First-principles data

Nb13Pt3 in Amm2, orthorhombic | r2SCAN | density of states at the Fermi energy: 0.83 per eV per atom
ordered CaHf0.5Ti0.5P2 in P2/m, monoclinic | r2SCAN | density of states at the Fermi energy: 0.15 per eV per atom
Ca2ZnSn in Fm-3m, cubic | PET-OMat-S (machine-learned potential) | V/N: 27 A^3/atom
MgCu4Al8 in I4/mmm, tetragonal | r2SCAN (remark: metallic, and in good metals electrons carry most of the heat) | Pugh's ratio B/G: 1.86 | speed of sound (longitudinal): 6.56 km s⁻¹ | transverse speed of sound: 3.67 km s⁻¹ | mean sound speed: 4.09 km s⁻¹ | Debye temperature θD: 496 K | theoretical minimum κL: 1.3 W/mK
paraelectric BaAl2O4, CB electrons | HSE06 + SOC | maximum PF/τ at 300 K: 2.7 ×10¹⁰ W/(m K² s) | maximum PF/τ at 600 K: 7.7 ×10¹⁰ W/(m K² s) | maximum PF/τ at 900 K: 14 ×10¹⁰ W/(m K² s)
Cu2Ga2SeS3 in C2 | HSE06 | calculated direct gap Eg^dir: 1.94 eV | calculated electronic band gap Eg with SOC included: 1.94 eV [measured: CuGaS1.5Se0.5 (alloy, I-42d): optical gap = 2.14 eV (absorption), optical gap = 2.14 eV (temperature not clearly stated, probably 77 K, absorption)]
Hf3Co4Ge4 in Immm | PET-OMat-S (machine-learned potential) | wavenumber of the lowest-lying optical phonon at the Brillouin zone centre (negative if imaginary): 83.22 cm^-1
BaAg2SnS4 in I222, orthorhombic | Boltzmann equation in r²SCAN+rVV10 | wave-like tunneling fraction of the lattice thermal conductivity at 300 K from r2SCAN with van der Waals corrections: 17.49 % | κL anisotropy (max/min) at 300 K from the r²SCAN phonon BTE: 1.54 | smallest principal value of the lattice thermal conductivity tensor at 300 K from the Boltzmann transport equation with r²SCAN: 0.64 W/mK | mean relative phonon linewidth at 300 K (dispersion-corrected r2SCAN): 7.1 % | direction-averaged lattice contribution to the thermal conductivity at 300 K from Boltzmann transport theory at the r2SCAN level: 0.80 W/mK
HfZrIrCu in F-43m, cubic | r2SCAN | ε2 at 0.5 eV excluding the intraband (Drude) term: 80 | ε2 at 0.75 eV excluding the intraband (Drude) term: 45 | ε2 at 1 eV excluding the intraband (Drude) term: 37 | ε2 at 1.25 eV excluding the intraband (Drude) term: 26 | ε2 at 1.5 eV excluding the intraband (Drude) term: 22 | ε2 at 2 eV excluding the intraband (Drude) term: 10
MgCd4O5 in I4/mmm, (110) surface, 6.9 Å film | HSE06 | calculated band gap Eg: 1.3 eV
LaRh2Al5 in Immm, orthorhombic | r2SCAN | lanthanum 5d density of states at the Fermi energy per eV per lanthanum atom: 0.53 | lanthanum 4f density of states at the Fermi energy per eV per lanthanum atom: 0.099 | rhodium 4d density of states at the Fermi energy per eV per rhodium atom: 0.40 | aluminum 3p density of states at the Fermi energy per eV per aluminum atom: 0.30
ZrN (100) deposited on CaO2 (001), coincidence cell 2 | r²SCAN+rVV10 with HSE06 band edges (remark: this method failed a lab check: a barrier's change between two metals on one substrate) | n-SBH: 1.45 eV | p-SBH: 3.66 eV
Sc3Se2S2 in C2/m, monoclinic | isotropic Eliashberg theory in r²SCAN | r2SCAN superconducting transition temperature from isotropic Eliashberg theory including any spin-orbit correction: 0.0 K
Ba2RuFeS6 in Fm-3m, cubic | TASK | magnetization M: 0.8 μB/atom
Ru3PtNi2 in Pmma, orthorhombic | PBEsol | calculated band gap Eg: 0.0 eV
ZrS3 in Cmcm, orthorhombic, P_S, Wyckoff position 8g (0.2, 0.91, 0.25) | r²SCAN+rVV10 with HSE06 band edges | (2+/3+) thermodynamic transition level above the valence band edge: 0.21 eV | (2+/3+) thermodynamic transition level below the conduction band edge: 1.61 eV | (1+/2+) thermodynamic transition level above the valence band edge: 0.28 eV | (1+/2+) thermodynamic transition level below the conduction band edge: 1.55 eV | (0/1+) thermodynamic transition level above the valence band edge: 0.72 eV | (0/1+) thermodynamic transition level below the conduction band edge: 1.10 eV